Simulation summary

When the (10-10) surface of Al4B6O15 (space group R3) (top layer O, then B (out of BO2), O, BO (out of B4O4) and O, from the bulk band edges) is calculated with hybrid DFT (HSE06), the CBM depth below vacuum is 1.68 eV.